DFT results

| compound | space group | case | theory | remark | result |
|---|---|---|---|---|---|
| AlHfIr₂ | Fm3̄m | same cell size and shape as MgHfIr₂ | SOGGA11 | - | density of states within about 0.2 eV of the Fermi level 0.898 states/eV per atom; mean Fermi velocity 3.201 10⁵ m/s; Drude plasma energy (mean over directions) 4.820 eV; resistivity times mean free path, ρλ (mean over directions) 8.394 10⁻¹⁶ Ω m² |
| CoMo₄Ta₅ | - | (110) surface slab, t ≈ 9 Å, outermost Co atoms replaced with Ru | DFT-r2SCAN | - | density of states within about 0.2 eV of the Fermi level 0.673 states/eV per atom; spin polarisation near the Fermi level -3.49 %; largest spin moment on one atom 1.572 μB |
| FeNi2Te4 | C2/m | at 5 GPa | DFT-r2SCAN | doubtful: the average over energy may be far from the value at the Fermi level itself, and can even change the other way | density of states within about 0.2 eV of the Fermi level 0.699 states/eV per atom |
| AgLiRh₄ | Pmmm | - | v2-sregTM | - | density of states within about 0.2 eV of the Fermi level 1.147 states/eV per atom |
| Mg2LaAu4Zn | R-3m | (11-20) surface, 4.5 Å film | DFT-HSE06 | - | density of states within about 0.2 eV of the Fermi level 0.455 states/eV per atom |
| InSe₂Ta | P6̄m2 | - | LAK | - | density of states within about 0.2 eV of the Fermi level 0.512 states/eV per atom; mean Fermi velocity 4.451 10⁵ m/s |
| Al₅Ir₃Pt₂ | P4/mmm | biaxially strained by -2% in the (001) plane | SCAN | - | density of states within about 0.2 eV of the Fermi level 0.252 states/eV per atom |
| O₆Pt₃Tc | Cmmm | biaxially strained by +3% in the (010) plane, cell otherwise fixed | AM05 | doubtful: the result may owe much to the strain of another method's geometry | density of states within about 0.2 eV of the Fermi level 0.477 states/eV per atom |
| β-MnNi | - | +4.5% axial strain in the [111] direction | r2SCAN+rVV10 | - | density of states within about 0.2 eV of the Fermi level 0.523 states/eV per atom; mean Fermi velocity 4.287 10⁵ m/s; spin polarisation near the Fermi level -38.99 %; largest spin moment on one atom 3.884 μB; energy relative to the unstrained cell 21.23 meV/atom; uniaxial stress, positive in tension 11.54 GPa |
| As₂BIn₃Sb₂ | P3m1 | - | r2SCAN+D3(BJ) | - | density of states within about 0.2 eV of the Fermi level 0.123 states/eV per atom |
| CaMgYZn | P4mm | - | HSE12s | - | density of states within about 0.2 eV of the Fermi level 0.669 states/eV per atom; mean Fermi velocity 3.755 10⁵ m/s |
| Ta4V2C3 | P3m1 | - | r2SCAN+SOC | - | density of states within about 0.2 eV of the Fermi level 0.308 states/eV per atom |